- beta-Ga$_{2}$O$_{3}$, F$_\text{O}$–H$_\text{i}$ pair: PBE0 E$_{bind}$ (F$_\text{O}^{+1}$ + H$_\text{i}^{+1}$ -> (F$_\text{O}$–H$_\text{i}$)$^{+2}$, positive means attraction) -0.33 eV